Simulation summary

tetragonal MnFe2Zn (space group P4/mmm) by r2SCAN → magnetisation 2.00 T, spin polarisation at Fermi level -49 %